DFT results

sX-LDA gives tetragonal Pb2SnSiSb4 (space group I-4, No. 82) a calculated E_gap of 0.0 eV.
r2SCAN+rVV10 gives monoclinic barium gallium iodide BaGa2I8 (space group C2/m, No. 12) a shortest Ga–I distance of 2.55 Å and a shortest Ba–I distance of 3.44 Å.